DFT results

Crystal  Symmetry  System  Functional  Result
Zn3Se2Br2  P-4m2, No. 115  -  r2SCAN+rVV10  exfoliation energy normalised by in-plane area 13.6 meV/Å²
MnFe2O4  Imma  double counting: following, kelvin: 600  PBEsol+DMFT at 600 K  percentage of magnetic-ion-derived states at the poorer edge of the DMFT gap Eg, reported as 0 if Eg is zero or set by a wide band 27 %
TlYTe2  R-3m, No. 166  -  r2SCAN, of the electrons alone, at long wavelengths  optical birefringence 0.098; index of refraction 2.979
LaMnCoSi2  P4/nmm, No. 129  -  r2SCAN  formation energy per atom -0.6 eV per atom